First-principles data

DyFeO₃ orthoferrite, at T = 600 K; r2SCAN+U; frequency at 50% cumulative lattice thermal conductivity: 62 cm-1; frequency at 90% cumulative lattice thermal conductivity: 271 cm-1
WSeS [P-6m2], at 300 K; r2SCAN+rVV10; frequency at 50% cumulative lattice thermal conductivity: 92 cm-1; frequency at 90% cumulative lattice thermal conductivity: 133 cm-1
orthorhombic In2 O6 Te1 [Pnnm], at T = 300 K; DFT (r2SCAN); frequency at 50% cumulative lattice thermal conductivity: 59 cm-1; frequency at 90% cumulative lattice thermal conductivity: 125 cm-1
BaAl2S4 [P4/nbm], at 600 K; r2SCAN+rVV10; frequency at 50% cumulative lattice thermal conductivity: 118 cm-1; frequency at 90% cumulative lattice thermal conductivity: 266 cm-1